Computed values

Compound  Symmetry  Method  Result
CrIrTaTi  F-43m  r2SCAN  Ti 3d PDOS per atom integrated over occupied states 2.8; band center ε_3d − E$_{F}$ of occupied Ti states -2.45 eV; Ta 5d PDOS per atom integrated over occupied states 3.9; band center ε_5d − E$_{F}$ of occupied Ta states -3.13 eV; Cr 3d PDOS per atom integrated over occupied states 5.4; band center ε_3d − E$_{F}$ of occupied Cr states -1.45 eV
LaCuAu  P-6m2  r2SCAN  spectral reflectance R(λ) at 450 nm 44 %; spectral reflectance R(λ) at 550 nm 49 %; spectral reflectance R(λ) at 633 nm 73 %; spectral reflectance R(λ) at 650 nm 75 %